At the r²SCAN+U level, V6O13 (C2/m) shows a bulk modulus of 177 GPa.